Calculated properties

| Compound | Symmetry | Method | Result |
|---|---|---|---|
| monoclinic AuSCl | P2<sub>1</sub>/c | rev-vdW-DF2 | net moment 0.00 μB per formula unit |
| Rb2PdC2 | P-3m1 | r2SCAN+rVV10 | net magnetic moment 0.00 μB/formula unit |